DFT results

At the r2SCAN meta-GGA level, the 189Os Mössbauer spectrum of O5 Os1 Rb3 (space group #63) shows an Os isomer shift relative to a ¹⁸⁹Ir source of -2.25 mm/s.